r²SCAN+U run on gillespite-type CrCaSi4O10, at 300 kelvin finished: ρc_v = 2.07 MJ/(m³ K)